1. monoclinic Co₆Rh in C2/m: GGA-PBEsol (remark: another spin order may be lower) total spin moment 10.40 μB/formula unit
2. orthorhombic CdCoO₃ in Pnma: GGA-PBE (remark: other calculations of this phase find no net moment) magnetic moment 1.34 μB per formula unit
3. monoclinic PdFeLa₂O₆ in C2/m: r2SCAN+U total magnetic moment per formula unit 4.0 μB
4. trigonal NiZn₂O₃ in P3̄m1: DFT-LDA (remark: other calculations of this phase find no net moment) total spin moment 2.00 μB per formula unit
5. LiTiOF3 in P21: r2SCANh magnetic moment 0.00 μB per formula unit
6. In2Ta2O5 in C2/m: r²SCAN (remark: the magnetic order is undecided) net magnetic moment 0.68 μB/formula unit
7. orthorhombic TiGe₂ (titanium digermanide) in Cmcm: GGA-PBEsol total magnetic moment per formula unit 0.00 μB
8. rhombohedral W₅Nb₃ in R3̄m: r²SCAN magnetic moment per formula unit 0.00 μB
9. rhombohedral Zr₃Li₅S₈ in R3̄m: r²SCAN net moment 0.00 μB per formula unit
10. tetragonal Cr₂PCl in P4̄m2: GGA-PBE (remark: another spin order may be lower) total magnetic moment per formula unit 8.00 μB
11. Cu3Au-type InPt₃: r²SCAN magnetic moment 0.00 μB per formula unit
12. rhombohedral FeMnBiSrO₆ in R3: r2SCAN+U magnetic moment per formula unit 8.0 μB
13. hexagonal In₂PtSr₂As₃ in P6̄m2: r²SCAN magnetic moment 0.00 μB per formula unit
14. orthorhombic VCa₂O₄ in Pbam: r2SCAN+U (remark: the magnetic order is undecided) magnetic moment per formula unit 1.00 μB
15. iota-phase Ce₇O₁₂: r²SCAN magnetic moment 4.00 μB per formula unit
16. orthorhombic CaBa₃ in Immm: r²SCAN total spin moment 0.00 μB per formula unit